With r²SCAN, we obtain for NbFe2Pt3 (#123) a ρλ product along the least favorable axis of 55.7 ×10⁻¹⁶ Ω m².